First-principles data

At the r2SCAN+rVV10 level, orthorhombic InSb3 in Cmcm shows a convex hull distance ΔE_hull of 73 meV atom⁻¹, a cohesive energy (E_coh) of 2.79 eV/atom, a total DOS at the Fermi energy of 0.39 per eV per atom, a γ_bare of 3.64 mJ/(mol K²), a crystallographic density D_x of 6.82 g/cm^3 and an energy of formation including the spin-orbit interaction of -0.029 eV/atom.
At the r2SCAN+rVV10 level, AgAuSbTe3 in P21/m shows a convex hull distance ΔE_hull of 45 meV atom⁻¹, a cohesive energy (E_coh) of 2.94 eV/atom, a total DOS at the Fermi energy of 0.38 per eV per atom, a γ_bare of 5.46 mJ/(mol K²), a crystallographic density D_x of 8.15 g/cm^3 and an energy of formation including the spin-orbit interaction of -0.053 eV/atom.
At the PBEsol+DMFT at 600 K with a fixed double counting level, tetragonal Al6Mn6NbSi8 in I4/mmm (double counting: fixed, bands: pbesol, kelvin: 600) shows a relative DMFT spectral weight of the magnetic ions at the poorer gap edge (taken as 0 for no gap or a gap set by a wide band) of 0.00 % and an electronic heat capacity coefficient by DMFT of 4 mJ/(mol K²).
According to r2SCAN, harmonic, thorutite (thorium titanate) (ThTi2O6) (element: Th) has an upper edge divided by lower edge of the lowest-frequency gap in the r2SCAN phonon spectrum (set to 1 without a gap) of 1, a zero-point energy (ZPE) calculated with r2SCAN of 67.0 meV atom⁻¹, a vib. entropy (298 K, r2SCAN) of 177.3 J/(mol K), a mean vibration frequency of thorium atoms with the r²SCAN meta-GGA of 111 cm-1, a mean force constant of Th (r2SCAN) of 277 N/m and a r2SCAN rms vibrational amplitude of Th per Cartesian direction at 0 K of 0.0324 Å.
According to DFT (r2SCAN), orthorhombic BeHgS2 in Pna2_1 has a constant-volume heat capacity at 50 K of 24.4 J/(mol K), a constant-volume heat capacity at 100 K of 44.4 J/(mol K), a constant-volume heat capacity at 200 K of 72.0 J/(mol K), a constant-volume heat capacity at 298 K of 84.4 J/(mol K), a constant-volume heat capacity at 600 K of 95.2 J/(mol K) and a constant-volume heat capacity at 1000 K of 98.0 J/(mol K).
At the DFT (r2SCAN) level, monoclinic Pd5Te in C2/m shows a convex hull distance ΔE_hull of 0.0 meV atom⁻¹, a cohesive energy (E_coh) of 4.00 eV/atom, a total DOS at the Fermi energy of 0.52 per eV per atom, a γ_bare of 7.38 mJ/(mol K²), a crystallographic density D_x of 11.25 g/cm^3 and an energy of formation including the spin-orbit interaction of -0.199 eV/atom.
According to r2SCAN+rVV10, rhombohedral LuRbS2 in R-3m has a constant-volume heat capacity at 50 K of 33.2 J/(mol K), a constant-volume heat capacity at 100 K of 64.0 J/(mol K), a constant-volume heat capacity at 200 K of 87.2 J/(mol K), a constant-volume heat capacity at 298 K of 93.6 J/(mol K), a constant-volume heat capacity at 600 K of 98.4 J/(mol K) and a constant-volume heat capacity at 1000 K of 99.2 J/(mol K).
At the r2SCAN+rVV10 level, tetragonal BiAl2P in I-42d shows a phonon entropy at 50 K of 16.0 J/(mol K), a phonon entropy at 100 K of 40.0 J/(mol K), a phonon entropy at 200 K of 83.2 J/(mol K), a phonon entropy at 298 K of 116.0 J/(mol K), a phonon entropy at 600 K of 181.2 J/(mol K) and a phonon entropy at 1000 K of 230.8 J/(mol K).
According to DFT (r2SCAN), tetragonal AuCu4Ca2As3 in P-4m2 has a convex hull distance ΔE_hull of 48 meV atom⁻¹, a cohesive energy (E_coh) of 3.72 eV/atom, a total DOS at the Fermi energy of 0.32 per eV per atom, a γ_bare of 7.5 mJ/(mol K²), a crystallographic density D_x of 7.10 g/cm^3 and an energy of formation including the spin-orbit interaction of -0.546 eV/atom.
According to r2SCAN+rVV10, monoclinic BiAgO2 in P2_1/m has a constant-volume heat capacity at 50 K of 30.8 J/(mol K), a constant-volume heat capacity at 100 K of 51.6 J/(mol K), a constant-volume heat capacity at 200 K of 74.8 J/(mol K), a constant-volume heat capacity at 298 K of 85.6 J/(mol K), a constant-volume heat capacity at 600 K of 95.6 J/(mol K) and a constant-volume heat capacity at 1000 K of 98.4 J/(mol K).
At the DFT (r2SCAN) level, cubic copper trifluoride (CuF3) in Im-3 shows a phonon entropy at 50 K of 4.0 J/(mol K), a phonon entropy at 100 K of 19.6 J/(mol K), a phonon entropy at 200 K of 55.2 J/(mol K), a phonon entropy at 298 K of 85.2 J/(mol K), a phonon entropy at 600 K of 147.2 J/(mol K) and a phonon entropy at 1000 K of 196.8 J/(mol K).
At the DFT (r2SCAN) level, Sc4RuIr in P4/mmm shows a convex hull distance ΔE_hull of 80 meV atom⁻¹, a cohesive energy (E_coh) of 5.53 eV/atom, a total DOS at the Fermi energy of 0.64 per eV per atom, a γ_bare of 9.00 mJ/(mol K²), a crystallographic density D_x of 6.46 g/cm^3 and an energy of formation including the spin-orbit interaction of -0.602 eV/atom.
According to DFT (r2SCAN), triclinic In2La13 in P-1 has a convex hull distance ΔE_hull of 34 meV atom⁻¹, a cohesive energy (E_coh) of 3.90 eV/atom, a total DOS at the Fermi energy of 1.07 per eV per atom, a γ_bare of 37.6 mJ/(mol K²) and a crystallographic density D_x of 6.18 g/cm^3.
According to PBEsol+DMFT, orthorhombic AlCu5Ni6 in Immm has a Sommerfeld coefficient of 28.03 mJ/(mol K²).
According to DFT (r2SCAN), tetragonal AgScSe2 in P-42_1m has an entropy at 298.15 K of 158.48 J/(mol K).
According to r2SCAN+rVV10, Ba2ScAlTe5 in Cmc21 has a constant-volume heat capacity at 50 K of 113.4 J/(mol K), a constant-volume heat capacity at 100 K of 173.7 J/(mol K), a constant-volume heat capacity at 200 K of 207.9 J/(mol K), a constant-volume heat capacity at 298 K of 216.0 J/(mol K), a constant-volume heat capacity at 600 K of 222.3 J/(mol K) and a constant-volume heat capacity at 1000 K of 224.1 J/(mol K).
At the DFT-PBEsol level, orthorhombic SnHfO4 in Cmmm shows a lowest zone-center optical phonon frequency (negative if imaginary) of 119.2 cm-1, a directionally averaged linear coefficient of thermal expansion (CTE) at 300 K of 2.751 ×10⁻⁶ K⁻¹, a thermodynamic Grüneisen parameter γ_th at 300 K of 0.659, an isobaric heat capacity at 300 K of 114.60 J/(mol K) and an entropy at 298.15 K of 116.82 J/(mol K).
According to DFT (r2SCAN), Fe0.76B0.16Zr0.08 metallic glass (remark: a learned potential made the glass) has a vibrational entropy S_vib at 300 K of 3.21 k_B per atom and a vibrational zero-point energy of 45.7 meV atom⁻¹.
According to DFT (r2SCAN), cubic ZnMgCa3 in Pm-3m has a convex hull distance ΔE_hull of 78 meV atom⁻¹, a cohesive energy (E_coh) of 1.95 eV/atom, a total DOS at the Fermi energy of 0.86 per eV per atom, a γ_bare of 10.10 mJ/(mol K²) and a crystallographic density D_x of 2.27 g/cm^3.
According to DFT (r2SCAN), rhombohedral AcMg3Cs2F12 in R-3m has a convex hull distance ΔE_hull of 61 meV atom⁻¹, a cohesive energy (E_coh) of 4.69 eV/atom, a total DOS at the Fermi energy of 0.59 per eV per atom, a γ_bare of 24.8 mJ/(mol K²), a crystallographic density D_x of 4.55 g/cm^3 and an energy of formation including the spin-orbit interaction of -3.549 eV/atom.
At the DFT (r2SCAN) level, Zr2FeP in P21/m shows a convex hull distance ΔE_hull of 124 meV atom⁻¹, a cohesive energy (E_coh) of 5.68 eV/atom, a total DOS at the Fermi energy of 0.52 per eV per atom, a γ_bare of 4.88 mJ/(mol K²) and a crystallographic density D_x of 6.52 g/cm^3.
According to r2SCAN+rVV10, orthorhombic La5Ge2P2 in Cmce has a convex hull distance ΔE_hull of 51 meV atom⁻¹, a cohesive energy (E_coh) of 5.31 eV/atom, a total DOS at the Fermi energy of 0.80 per eV per atom, a γ_bare of 17.01 mJ/(mol K²) and a crystallographic density D_x of 6.15 g/cm^3.
At the PBEsol+DMFT level, hexagonal Ti3Zr3SiAs2 in P-62m shows a Sommerfeld coefficient of 8.019 mJ/(mol K²).
According to DFT (r2SCAN), Ti8ON7 in Fm-3m has an isobaric heat capacity at 300 K of 304 J/(mol K), a specific heat c at T = 300 K of 0.610 J/g·K and an electronic heat capacity of 5 J/(mol K).